DFT-r2SCAN gives PuGe$_{3}$ (Pm$\bar{3}$m, #221) a modulus of rigidity of 47 GPa.

r²SCAN with HSE06 band edges predicts that Co incorporated on the Cd sublattice in Cd$_{5}$OS$_{4}$ (I$\bar{4}$m2, #119) (site multiplicity 4, Wyckoff letter e, coordinates 0 0 0.22) (remark: further charges may be stable) has a full width at half maximum of the emission band at 300 K for hole capture at charge 0 of 0.40 eV.

DFT-PBEsol predicts that CaReF6 (R-3) (-2.4% uniaxial strain along [0001]) (remark: doubtful: the cell may not be fully relaxed) has a unit cell dimension a of 5.839 Å, a crystal density of 4.030 g cm⁻³ and an avg. transverse strain ε$_{T}$ of 2.081 %.

DFT-PBEsol predicts that Y$_{4}$Zr$_{2}$CN$_{5}$ (C2/m, #12) has a V/N of 14 A^3/atom.

DFT-HSE06 gives Mg3Te2Se (Cc) a calculated band gap with SOC of 2.98 eV.

HSE06+BSE gives KSrSb (P4/nmm, #129) a median energy of optical transitions of 2.977 eV.

r²SCAN+rVV10 predicts that In(101) on YF3(111) (β-YF3 structure) has an interfacial separation of 2.27 Å.

DFT-r2SCAN predicts that Sc$_{2}$HfN$_{2}$ (R$\bar{3}$m, #166) has a product of resistivity and electron mean free path along the least favourable axis of 40.3 ×10⁻¹⁶ Ω m².

DFT-r2SCAN predicts that Fe$_{6}$Ni$_{2}$Pt (C2/m, #12) has an elastic constant C$_{46}$ of 2.1 GPa.

r²SCAN+rVV10 predicts that Hg$_{3}$PuO$_{2}$F$_{6}$ (Cmmm, #65) has an avg. Bader charge (Hg) of 1.17 e, an avg. Bader charge (Pu) of 2.73 e, an avg. Bader charge (O) of -0.92 e and an avg. Bader charge (F) of -0.73 e.

DFT-r2SCAN predicts that TiMnAl$_{6}$ (P4/mmm, #123) has a Ti 3d electron count per atom (filled states) of 3.2, a normalized first moment of the occupied Ti 3d projected density of states about E$_{F}$ of -1.67 eV, a Mn 3d electron count per atom (filled states) of 5.9, a normalized first moment of the occupied Mn 3d projected density of states about E$_{F}$ of -2.30 eV, an Al 3p electron count per atom (filled states) of 2.2 and a normalized first moment of the occupied Al 3p projected density of states about E$_{F}$ of -4.10 eV.

DFT-r2SCAN gives CaPtTeO$_{6}$ (P312, #149) an E$_{form}$ of -1.6 eV atom⁻¹.

DFT-r2SCAN predicts that AgPdIrO$_{6}$ (P$\bar{3}$1c, #163) has a density of states at the Fermi energy including spin-orbit interaction of 0.28 per eV per atom.

DFT-r2SCAN gives ScMnPd$_{14}$ (P4/mmm, #123) a Fermi-level density of states of 1.01 per eV per atom.

DFT-PBEsol gives Y$_{3}$Sc$_{2}$InN$_{6}$ (Cmmm, #65) a lowest Γ-point phonon frequency excluding acoustic modes (imaginary reported as negative) of -103.1 1/cm.

DFT-r2SCAN predicts that Ba2Zn3Ge5 (Ibam) has a λ$_{dip}$ (reflectance) of 540 nm and a reflectance at the dip of 51 %.

DFT-r2SCAN predicts that MnPt$_{3}$ (Cmmm, #65) has an elastic constant C$_{11}$ of 335 GPa, an elastic constant C$_{12}$ of 187 GPa, an elastic constant C$_{13}$ of 156 GPa, an elastic constant C$_{22}$ of 307 GPa, an elastic constant C$_{23}$ of 198 GPa and an elastic constant C$_{33}$ of 309 GPa.

r²SCAN+rVV10 gives C$_{22}$H$_{16}$N$_{2}$O (P1, #1) an average electron effective mass of 3.90 m_0.

DFT-r2SCAN gives Sc4SnGeN (Cmcm) an avg. Bader charge (Sc) of 1.54 e, an avg. Bader charge (Sn) of -2.07 e, an avg. Bader charge (Ge) of -2.12 e and an avg. Bader charge (N) of -1.99 e.

As measured, Pb6WO6(BO3)2 (Cmcm) has a density of 7.935 g/cm³ (calculated from X-ray cell, X-ray diffraction). r²SCAN+rVV10 predicts that Pb$_{6}$WO$_{6}$(BO$_{3}$)$_{2}$ (Cmcm, #63) has an energy above the convex hull of 2 meV atom⁻¹, a cohesive energy E$_{c}$ of 5.38 eV atom⁻¹, a crystal density of 8.05 g cm⁻³ and a formation enthalpy with spin-orbit coupling of -1.784 eV atom⁻¹.

DFT-r2SCAN predicts that SrHfSe$_{3}$ (strontium hafnium selenide) (P$\bar{1}$, #2) has a lowest Γ-point phonon frequency excluding acoustic modes (imaginary reported as negative) of 22.57 1/cm.

r²SCAN+rVV10 predicts that Sc3ZrGaSi2Te (Cmcm) (remark: the magnetic order is undecided) has a maximum magnetic moment on an individual atom of 0.06 μ_B, a magnetization of 0.02 T, a spin polarization ratio at the Fermi energy (absolute value) of 8 % and an energy advantage of parallel spin alignment over the best alternative arrangement of 1 meV per magnetic atom.

r²SCAN+U gives Li$_{2}$NiGe$_{3}$O$_{8}$ (P4$_{3}$32, #212) a zz component of the Li electric-field-gradient tensor in its principal axis system of 0.046 ×10²¹ V/m², an asymmetry parameter of the electric field gradient at Li of 0.00, a magnitude of e²qQ/h at the Li site of 0.045 MHz, a highest ν$_{NQR}$(Li) of 0.022 MHz, a zz component of the Ni electric-field-gradient tensor in its principal axis system of -0.60 ×10²¹ V/m² and an asymmetry parameter of the electric field gradient at Ni of 0.00.

EAM (force field) gives WPd$_{2}$Pt (I4/mmm, #139) a single-crystal elastic constant C44 of 53.51 GPa, a Poisson's ratio (Voigt–Reuss–Hill average) of 0.433, a longitudinal sound speed in the polycrystalline material of 3.985 km/s, a speed of sound (shear waves, polycrystal) of 1.372 km/s and a Θ$_{D}$ (elastic) of 185.2 K.